Calculated properties

Within r2SCAN, Cu2V2O7 (C2/m) is found to have a G-modulus of 27.5 GPa, an E of 69.2 GPa, a Poisson ratio of 0.26, a density ρ of 3.89 g/cm³, a hydrostatic bulk modulus of 23.3 GPa and a universal elastic anisotropy (A_U) of 8.4. In experiments on Cu2V2O7 (phase not stated), the bulk modulus is 64 GPa. In experiments on Cu2V2O7 (β (ziesite), C2/c), the density is 3.86 g/cm³ (measured specific gravity, synthetic). Ba4Au7SbF32 (P1) was studied in r2SCAN, where its density ρ equals 5.97 g/cm³, its energy relative to competing phases equals 54 meV per atom and its cohesive energy equals 3.63 eV atom⁻¹. Ru2CuAl2Ga (I4/mmm) was studied in PET-OMat-S (machine-learned potential), where its G_H equals 83.64 GPa, its Young's modulus (Voigt–Reuss–Hill average) equals 213.2 GPa, its elastic modulus C11 equals 287.7 GPa, its elastic modulus C12 equals 89.14 GPa, its elastic modulus C13 equals 99.72 GPa and its elastic modulus C33 equals 267.9 GPa. Within r²SCAN+rVV10, monolayer PbI2 supported on TiN (100) is found to have a rigid work of separation of 0.375 J m⁻², an interfacial spacing of 3.27 Å, a contact work function of 2.84 eV and a ΔE_vac on adding the sheet of 0.622 eV. Holes in LiHgPO4 (P-421m) was studied in HSE06+SOC, where its (PF/τ)_max (300 K) equals 28 ×10¹⁰ W/(m K² s), its (PF/τ)_max (600 K) equals 56 ×10¹⁰ W/(m K² s) and its (PF/τ)_max (900 K) equals 74 ×10¹⁰ W/(m K² s). CsSc5S8 (C2/m) was studied in r2SCAN, where its n(Cs 5p) per atom summed over filled states equals 6.0, its cesium 5p band centre (filled states only, valence band top at zero) equals -7.71 eV, its n(Sc 3d) per atom summed over filled states equals 1.6, its n(S 3p) per atom summed over filled states equals 4.8 and its sulfur 3p band centre (filled states only, valence band top at zero) equals -2.00 eV. LaPtAgAl5 (Imm2) was studied in r2SCAN, where its ρ × λ (worst axis) equals 21.8 ×10⁻¹⁶ Ω m². amorphous Ti37Al35Hf28 oxide was studied in r²SCAN+rVV10 (remark: a learned potential made the glass), where its density ρ equals 5.530 g/cm³, its E equals 144.476 GPa, its mean coordination of the cations equals 5.545, its average bond distance equals 1.963 Å and its formation energy equals -3.397 eV atom⁻¹.